DFT results

Au(SeO$_{3}$)Cl (space group P$\bar{1}$), S$_{O}$ defect, lattice site 2i, frac. coords [0.09, 0.0, 0.68] / r2SCAN+rVV10 with HSE06 band edges / number of unpaired electrons in the +2 charge state: 0.00 / number of unpaired electrons in the +1 charge state: 1 / number of unpaired electrons in the 0 charge state: 0.00